Calculated properties

We ran DFT (r2SCAN) on hexagonal HfTiAl [P6₃/mmc] and found that its unit-cell volume is 108.6 Å³ and its number of formula units Z is 2.
We ran DFT-PBE on cubic CaPb₃ [Pm3̄m] and found that its unit-cell volume is 122.5 Å³ and its number of formula units Z is 1.
When orthorhombic La₃Ru₇ [Pnma] is calculated with DFT-PBEsol, the unit-cell volume is 1463 Å³ and the number of atoms in the cell is 80.
We ran hybrid DFT (HSE06) on orthorhombic Sc₃C [Immm] and found that its unit-cell volume is 156.6 Å³, its number of formula units Z is 2 and its volume per atom is 19.57 Å³.
When beta-quartz SiO₂ is calculated with DFT (LDA), the unit-cell volume is 120.8 Å³, the number of formula units Z is 3 and the volume per atom is 13.42 Å³.
We ran BLYP on orthorhombic RhPtZnSn [Pmmm] and found that its unit-cell volume (4 atoms) is 68.44 Å³.
When tetragonal CoSn₂ [I4/mcm] is calculated with DFT-PBEsol, the unit-cell volume (Z = 4) is 212.4 Å³.
We ran DFT (r2SCAN) on cubic PdCu₇ [Fm3̄m] and found that its unit-cell volume is 382.7 Å³ and its number of formula units Z is 4.
When orthorhombic TiTaIrPtSi₂ [Pmm2] is calculated with DFT-PBEsol, the unit-cell volume (Z = 1) is 101.2 Å³.
We ran RPBE on livingstonite (HgSb₄S₈) (remark: it relaxed far from the starting structure) and found that its unit-cell volume is 4275 Å³ and its number of formula units Z is 8.
We ran MACE-MPA-0 (machine-learned potential) on orthorhombic LaYO₃ and found that its unit-cell volume (20 atoms) is 310.3 Å³ and its volume per atom is 15.52 Å³.
When BaCo2Sn2 [I4/mmm] is calculated with DFT (r2SCAN), the unit-cell volume is 236.1 Å³ and the number of atoms in the cell is 10.